cubic HfMo2(111)/hexagonal Ca5P3O12F(0001) stack
functional: r2SCAN+rVV10
remark: this method failed a lab check: work of separation
work of separation: 1.36 J/m²

Ir1 Ti2 Zr1 [Ama2]
functional: DFT (r2SCAN)
formation energy: -0.52 eV per atom

Ba5OS4 [I4]
functional: r2SCAN+rVV10
mean on site force constant (Ba): 77 N/m
mean on site force constant (O): 42 N/m
mean on site force constant (S): 68 N/m

cubic TbTe(100) contact on rhombohedral BaTiO3(11-20)
functional: r2SCAN+rVV10 with HSE06 band edges
remark: this method failed a lab check: a barrier's change between two metals on one substrate; 4f levels left out
electron barrier: 0.208 eV
hole barrier: 3.46 eV

NbZr/a-ZrO2 gate stack
functional: DFT (r2SCAN)
remark: a learned potential made the glass; this method failed a lab check: effective work function on HfO₂
effective work function: 3.77 eV

Ba1 Li2 Te2 [Pnma]
functional: DFT (r2SCAN)
formation energy: -1.54 eV per atom

Ge6 Se8 Sn1, neutral Sn on the Se site (Sn_Se) (next to 2 Ge and 1 Sn) in a sheet, supercell of 30 atoms
functional: hybrid DFT (HSE06)
computed widest gap near the Fermi level: 0.758 eV
computed gap between filled and empty levels: 0.758 eV

In1.25Ga0.75O3 [R-3c], random alloy
functional: DFT (r2SCAN)
mixing energy: 41.3 meV/atom
interaction parameter: 0.440 eV per shared site
density: 7.00 g/cm³
volume above Vegard's law: 0.4 %

Ag2 Ca1 Te2 [P-3m1]
functional: r2SCAN+rVV10
mean Bader charge (Ag): 0.18 e
mean Bader charge (Ca): 1.46 e
mean Bader charge (Te): -0.91 e

KBi5S8 [Cm]
functional: r2SCAN+rVV10
remark: with spin-orbit coupling
energy above competing phases: 62 meV/atom

C3 Hf2 Ti1 [P-3m1]
functional: DFT (r2SCAN)
states at Fermi level with spin-orbit coupling: 0.13 per eV per atom
cohesive energy with spin-orbit coupling: 7.60 eV/atom

F4 O1 Se1 Tl2 [Cmcm]
functional: r2SCAN+rVV10
hole density of states mass: 1.5 m_e
effective density of valence states at 300 K: 4.5e+19 per cm³
distance to the next valence band: 0.21 eV